First-principles data

| Compound | Symmetry | Functional | Result |
|---|---|---|---|
| FeTa4Se8 | P63/mmc | r²SCAN | energy above hull (E_hull) 0.0 meV per atom; cohesive energy 5.24 eV atom⁻¹; density of states at the Fermi energy 0.35 per eV per atom; unrenormalised electronic heat capacity coefficient 10.8 mJ/(mol K²); ρ 8.69 g/cm^3; formation energy per atom including spin-orbit coupling -0.871 eV atom⁻¹ |
| Ra2MgCl6 | P21/c | r2SCAN+rVV10 | isochoric heat capacity CV at T = 50 K 87.3 J/(mol K); isochoric heat capacity CV at T = 100 K 154.8 J/(mol K); isochoric heat capacity CV at T = 200 K 200.7 J/(mol K); isochoric heat capacity CV at T = 298 K 212.4 J/(mol K); isochoric heat capacity CV at T = 600 K 221.4 J/(mol K); isochoric heat capacity CV at T = 1000 K 223.2 J/(mol K) |
| SrAg5 | P6/mmm | r2SCAN, harmonic | upper-to-lower edge frequency ratio of the lowest phonon band gap (r2SCAN, 1 if no gap) 1; vibrational zero-point energy at the r²SCAN level 18.3 meV per atom; r2SCAN phonon entropy Sph(298 K) 276.0 J/(mol K) |
| samarium oxyfluoride (SmOF) | Pnma | r²SCAN | vibrational entropy S_vib at T = 50 K 6.0 J/(mol K); vibrational entropy S_vib at T = 100 K 21.0 J/(mol K); vibrational entropy S_vib at T = 200 K 51.0 J/(mol K); vibrational entropy S_vib at T = 298 K 74.4 J/(mol K); vibrational entropy S_vib at T = 600 K 121.8 J/(mol K); vibrational entropy S_vib at T = 1000 K 159.0 J/(mol K) |